## α-lithia
LAK results
effective mass of electrons: 0.52 m_e

## FeCN<sub>2</sub> (iron(II) carbodiimide) (space group No. 166)
PBE results
theoretical bandgap: 0.00 eV

## zinc-blende MgSe (space group F-43m)
PBEsol results
formation enthalpy: -1.21 eV/atom
observed: MgSe (NaCl type (B1), Fm-3m): formation enthalpy = -272 kJ/mol (298 K)

## L12 MgAg3 (space group Pm-3m)
PBEsol results
electron-phonon mass enhancement parameter λ: 0.179
electron mean free path at 300 K: 29.22 nm